compound	symmetry	case	theory	result	measured
cubic BaPtGe	#198	-	PBE	density 8.41 g/cm³; energy above competing phases -180 meV/atom; cohesive energy 4.63 eV/atom; states at Fermi level 0.22 per eV per atom	-
cubic K3NbS4	#217	-	r2SCAN+D3	density 2.50 g/cm³; energy above competing phases 32 meV/atom	-
alpha-titanium nitride iodide	-	-	r2SCAN+D4	density 4.96 g/cm³	-
MgNi	P4/mmm	-	r2SCAN	density 5.04 g/cm³; energy above competing phases 59 meV/atom; cohesive energy 3.27 eV/atom; states at Fermi level 0.36 per eV per atom	-
orthorhombic Ga2AlN3	#36	-	r2SCAN	density 5.22 g/cm³; energy above competing phases 1 meV/atom; cohesive energy 4.92 eV/atom	-
orthorhombic bismuth oxide fluoride (BiOF)	#62	-	r2SCAN+rVV10	density 9.49 g/cm³; energy above competing phases 14 meV/atom; cohesive energy 4.09 eV/atom	BiOF (E0_1 type, P4/nmm): density 9.1 g/cm³
LaCoSiH	P4/nmm	-	r2SCAN	density 5.96 g/cm³; energy above competing phases -14 meV/atom; cohesive energy 4.61 eV/atom; states at Fermi level 0.48 per eV per atom	-
monoclinic Sm(OH)S·H2O	#8	-	vdW-DF-cx	density 4.14 g/cm³; energy above competing phases 39 meV/atom	-
trigonal radium chloride (RaCl2)	#164	-	PBE	density 3.58 g/cm³; cohesive energy 3.84 eV/atom	RaCl2 (orthorhombic, Pnma): density 4.9 g/cm³ (298 K)
LiRhTl2	Fm-3m	-	r2SCAN	density 11.68 g/cm³; energy above competing phases 14 meV/atom; cohesive energy 2.94 eV/atom; states at Fermi level 0.35 per eV per atom	-
trigonal MgMnBi2	#164	-	r2SCAN	density 7.96 g/cm³; cohesive energy 2.48 eV/atom; states at Fermi level 0.392 per eV per atom	-
tetragonal Rb10Cu7Hg5Te20	#115	-	r2SCAN	density 5.88 g/cm³; energy above competing phases 73 meV/atom; cohesive energy 2.49 eV/atom; states at Fermi level 0.17 per eV per atom	-
triclinic K4Cr3O6Cl7	#2	-	r2SCAN	density 1.66 g/cm³; cohesive energy 3.85 eV/atom	-
orthorhombic LiIrSi	#43	-	r2SCAN	density 10.50 g/cm³; cohesive energy 5.02 eV/atom; states at Fermi level 0.05 per eV per atom	-
orthorhombic ZnMn2FeF8	#71	-	PBE	density 4.10 g/cm³; energy above competing phases 17 meV/atom; cohesive energy 4.14 eV/atom	-
Ca3FeRhO6	R-3c	-	r2SCAN+U	density 4.79 g/cm³; energy above competing phases 10 meV/atom	-
Y2WO6	I-42m	-	PBE	density 5.80 g/cm³; cohesive energy 6.93 eV/atom	Y2WO6 (P21/m): density 6630 kg/m³
L12 scandium trialuminide	-	-	PBEsol	density 3.099 g/cm³; mean distance to the nearest neighbour 2.879 Å; lattice constant a 4.071 Å; mean distance from the Al site to its 12 nearest neighbours 2.879 Å	density 3.032 g/cm³ (X-ray density), a = 4.1 Å (Cu3Au type)
TlLuTe2	R-3m	-	PBE	density 7.69 g/cm³; energy above competing phases -53 meV/atom; cohesive energy 3.74 eV/atom	density 7.73 g/cm³ (α-NaFeO2 type, X-ray density)
K2BrClF2	Cmcm	-	r2SCAN+rVV10	density 2.14 g/cm³; energy above competing phases 73 meV/atom	-
triclinic HS2O4F3	#2	-	r2SCAN+D4	density 2.48 g/cm³; energy above competing phases 119 meV/atom	-
tetragonal Cs2YbF4	#139	-	r2SCAN	density 5.48 g/cm³; energy above competing phases -5 meV/atom; cohesive energy 4.38 eV/atom; states at Fermi level 0.43 per eV per atom	-
hexagonal ScCd3	#194	-	r2SCAN	density 7.52 g/cm³; energy above competing phases -26 meV/atom; cohesive energy 2.05 eV/atom; states at Fermi level 0.55 per eV per atom	-
tetragonal DyB2C2	#127	-	r2SCAN	density 6.83 g/cm³; energy above competing phases -42 meV/atom; states at Fermi level 0.18 per eV per atom	-
triclinic CoSnF8	#2	-	r2SCAN+U	density 4.10 g/cm³; energy above competing phases 22 meV/atom	-
triclinic Hg3O	#2	treated as non-magnetic	r2SCAN+rVV10	density 12.89 g/cm³; cohesive energy 1.45 eV/atom; states at Fermi level 0.188 per eV per atom	-
cubic Na4Tl9Bi3	#221	-	r2SCAN	density 8.92 g/cm³; cohesive energy 2.02 eV/atom; states at Fermi level 0.43 per eV per atom	-
orthorhombic Al3SeS2Cl3	#31	-	r2SCAN+rVV10	density 2.51 g/cm³; energy above competing phases 7 meV/atom; cohesive energy 4.14 eV/atom	-
UHf2C3	Immm	-	r2SCAN	density 12.95 g/cm³; energy above competing phases 22 meV/atom; cohesive energy 7.63 eV/atom; states at Fermi level 0.38 per eV per atom	-
monoclinic Ta2MoH2	#5	-	r2SCAN	density 13.48 g/cm³; cohesive energy 5.37 eV/atom; states at Fermi level 0.29 per eV per atom	-
monoclinic V2O3F	#12	-	r2SCAN+U	density 4.38 g/cm³	V2O3F (rutile, P42/mnm): density 4.57 g/cm³ (X-ray density, X-ray cell)
tetragonal strontium diazenide (SrN2)	#139	-	r2SCAN+rVV10	density 4.29 g/cm³; states at Fermi level 0.474 per eV per atom	-